DFT results

We ran learned potential, on a structure that it relaxed and DFT didn't on the (0 0 1) facet of Ir2ZnB2 (I4/mmm) and found that its MLIP adsorption energy of C (MLIP-relaxed structure, no DFT relaxation) is 2.31 eV, its CH$_3$ adsorption energy from a machine learning potential (structure relaxed with that potential, not DFT) is -0.41 eV and its machine-learning force field (MLFF) ΔE$_{ads}$(C) − ΔE$_{ads}$(CH$_3$) after MLFF relaxation with no DFT refinement is 2.72 eV.